- GeS2 in R-3m: DFT-HSE06 calculated VBM–CBM gap 1.40 eV; vs expt.: GeS2 (amorphous, glass): optical gap 3.2 eV (approximate)
- Pd5Se4 in P21/c: DFT-r2SCAN calculated VBM–CBM gap 0.00 eV
- Zr8Bi in I4/mmm, (001)-oriented surface, 4.2 Å thick: DFT-PBEsol calculated VBM–CBM gap 0.00 eV
- Ba3MgFe2O9 in P-3m1: DFT-HSE06 calculated VBM–CBM gap 0.00 eV
- Na2Hf(OH)6 in R-3: DFT-HSE06 calculated VBM–CBM gap 6.54 eV
- Ag2Au6Sn in C2/m: DFT-HSE06 calculated VBM–CBM gap 0.00 eV
- thiourea (CH4N2S) phase VI in Pnma, under 3 GPa pressure: HISS calculated VBM–CBM gap 4.59 eV
- Cs5AmO6 in C2/m: DFT-HSE06 calculated VBM–CBM gap 1.88 eV
- TiVGe2Si2 in C2: r2SCAN+rVV10+SOC calculated VBM–CBM gap 0.00 eV
- TiTaNb2C2 in P3m1: mBEEF calculated VBM–CBM gap 0.00 eV
- Fe7Al2 in P-3m1, +3.6% biaxial strain in the (0001) plane: HSE12s calculated VBM–CBM gap 0.00 eV
- NbOCl2Br in C2/m: GW (G0W0 from r2SCAN) calculated VBM–CBM gap 4.00 eV
- FeP5O15 in P21/m: DFT-HSE06 calculated VBM–CBM gap 2.51 eV
- Ca2LuPt7P3 in I-4m2: DFT-HSE06 calculated VBM–CBM gap 0.00 eV
- MgHfCu4 in F-43m: DFT-HSE06 calculated VBM–CBM gap 0.00 eV
- K2NbVS4 in P-6m2: TASK calculated VBM–CBM gap 0.31 eV
- BiAt3 in R-3: DFT-PBEsol calculated VBM–CBM gap 1.69 eV
- Cs2NbOF5 in I4mm: DD-RSH-CAM+SOC calculated VBM–CBM gap 9.83 eV
- WRe3S6Te2 in P3m1: HSE12s calculated VBM–CBM gap 0.00 eV
- HfZrTi2Ni4Si4 in Cm: DFT-HSE06 calculated VBM–CBM gap 0.00 eV
- Ca2PbSi3O9 in P-1: G0W0 with spin-orbit coupling calculated VBM–CBM gap 6.68 eV
- CsNa2CuCl4 in Cmcm: DFT-HSE06 calculated VBM–CBM gap 4.29 eV
- V2GeSn in Pmm2: DFT-HSE06 calculated VBM–CBM gap 0.00 eV
- Cs2Se in Fdd2, (010) surface, 9.6 Å film: DFT-PBEsol calculated VBM–CBM gap 1.65 eV